HISS gives NiAs-type ScTe (P63/mmc, no. 194) a volume of the unit cell (Z = 2) of 101.6 Å³ and a volume per atom of 25.41 Å³.
r²SCAN predicts that Ba2O6SrTa (P21/c, no. 14) has a unit cell volume (20 atoms) of 328.6 Å³.